Sr2CuP2 in C2/m, monoclinic / r²SCAN / imaginary dielectric function ε_2 (interband only) at 0.5 eV 0.14 / imaginary dielectric function ε_2 (interband only) at 0.75 eV 0.29 / imaginary dielectric function ε_2 (interband only) at 1 eV 0.75 / imaginary dielectric function ε_2 (interband only) at 1.25 eV 2.8 / imaginary dielectric function ε_2 (interband only) at 1.5 eV 4.2 / imaginary dielectric function ε_2 (interband only) at 2 eV 8.5
ordered AlTe0.5Se0.5 in P-3m1, trigonal / GW (G₀W₀@r2SCAN) / theoretical electronic band gap 1.92 eV